Simulation summary

## PbCd4Te5 in I4/mmm
r²SCAN results
volume of the conventional unit cell (Z = 2): 590.0 Å³